Q: What does DFT (r2SCAN) give for NiPd14Sb [Amm2]?
A: The energy above hull (E<sub>hull</sub>) is 41 meV/atom, the cohesive energy per atom is 4.12 eV atom⁻¹, the DOS(E<sub>F</sub>) is 1.08 per eV per atom, the bare linear specific-heat coefficient γ<sub>b</sub> is 40.8 mJ/(mol K²), the density is 11.52 g/cm3 and the E<sub>form</sub> (SOC) is -0.083 eV atom⁻¹.

Task: estimate the DFT (r2SCAN) result for NiRuIr [Imm2].
Answer: energy above hull (E<sub>hull</sub>) 28 meV/atom, cohesive energy per atom 6.03 eV atom⁻¹, DOS(E<sub>F</sub>) 0.86 per eV per atom, bare linear specific-heat coefficient γ<sub>b</sub> 6.12 mJ/(mol K²), density 15.25 g/cm3 and E<sub>form</sub> (SOC) -0.015 eV atom⁻¹

Task: estimate the DFT (r2SCAN) result for TiCuGe [#189].
Answer: energy above hull (E<sub>hull</sub>) 25 meV/atom, cohesive energy per atom 4.61 eV atom⁻¹, DOS(E<sub>F</sub>) 0.06 per eV per atom, bare linear specific-heat coefficient γ<sub>b</sub> 0.42 mJ/(mol K²) and density 7.03 g/cm3

Q: What does r²SCAN+rVV10 give for La<sub>12</sub>Co<sub>5</sub>Ru [#12]?
A: The energy above hull (E<sub>hull</sub>) is 125 meV/atom, the cohesive energy per atom is 4.55 eV atom⁻¹, the DOS(E<sub>F</sub>) is 1.01 per eV per atom, the bare linear specific-heat coefficient γ<sub>b</sub> is 42.8 mJ/(mol K²) and the density is 6.36 g/cm3.

Q: What does DFT (r2SCAN) give for YZr<sub>2</sub>Cu<sub>9</sub> [#166]?
A: The energy above hull (E<sub>hull</sub>) is 45 meV/atom, the cohesive energy per atom is 4.36 eV atom⁻¹, the DOS(E<sub>F</sub>) is 0.71 per eV per atom, the bare linear specific-heat coefficient γ<sub>b</sub> is 20.2 mJ/(mol K²) and the density is 7.91 g/cm3.

Task: estimate the DFT (r2SCAN) result for ErFe4B [P6/mmm].
Answer: energy above hull (E<sub>hull</sub>) 19 meV/atom, DOS(E<sub>F</sub>) 0.37 per eV per atom, bare linear specific-heat coefficient γ<sub>b</sub> 5.28 mJ/(mol K²), density 8.62 g/cm3 and total magnetic moment without the 4f contribution 8.38 μB per formula unit

Task: estimate the DFT (r2SCAN) result for Sc<sub>2</sub>Pt<sub>4</sub>GaAl [#164].
Answer: energy above hull (E<sub>hull</sub>) 15 meV/atom, cohesive energy per atom 5.83 eV atom⁻¹, DOS(E<sub>F</sub>) 0.62 per eV per atom, bare linear specific-heat coefficient γ<sub>b</sub> 11.68 mJ/(mol K²), density 11.8 g/cm3 and E<sub>form</sub> (SOC) -1.155 eV atom⁻¹

Task: estimate the r²SCAN+rVV10 result for Cs2TlAgBr6 [Fm-3m].
Answer: energy above hull (E<sub>hull</sub>) 0.0 meV/atom, cohesive energy per atom 2.82 eV atom⁻¹, DOS(E<sub>F</sub>) 0.16 per eV per atom, bare linear specific-heat coefficient γ<sub>b</sub> 3.7 mJ/(mol K²), density 5.21 g/cm3 and E<sub>form</sub> (SOC) -1.209 eV atom⁻¹

Q: What does DFT (r2SCAN) give for Ca<sub>2</sub>Cu<sub>3</sub>ZnSi<sub>4</sub> [#115]?
A: The energy above hull (E<sub>hull</sub>) is 50 meV/atom, the cohesive energy per atom is 3.97 eV atom⁻¹, the DOS(E<sub>F</sub>) is 0.30 per eV per atom, the bare linear specific-heat coefficient γ<sub>b</sub> is 7.1 mJ/(mol K²) and the density is 4.58 g/cm3.

Q: What does r²SCAN+U give for Pu<sub>2</sub>Br<sub>4</sub>F [#166]?
A: The energy above hull (E<sub>hull</sub>) is 23 meV/atom, the DOS(E<sub>F</sub>) is 1.36 per eV per atom, the bare linear specific-heat coefficient γ<sub>b</sub> is 22.40 mJ/(mol K²), the density is 6.74 g/cm3 and the DOS at the Fermi level (SOC included) is 1.27 per eV per atom.

Task: estimate the r²SCAN+rVV10 result for Y<sub>4</sub>SnPTe<sub>2</sub> [#10].
Answer: energy above hull (E<sub>hull</sub>) 37 meV/atom, cohesive energy per atom 5.21 eV atom⁻¹, DOS(E<sub>F</sub>) 0.28 per eV per atom, bare linear specific-heat coefficient γ<sub>b</sub> 5.28 mJ/(mol K²), density 5.69 g/cm3 and E<sub>form</sub> (SOC) -1.529 eV atom⁻¹

Task: estimate the DFT (r2SCAN) result for Nb2Cr2C3 [C2/m].
Answer: energy above hull (E<sub>hull</sub>) 0.0 meV/atom, cohesive energy per atom 6.47 eV atom⁻¹, DOS(E<sub>F</sub>) 0.30 per eV per atom, bare linear specific-heat coefficient γ<sub>b</sub> 5.04 mJ/(mol K²) and density 6.95 g/cm3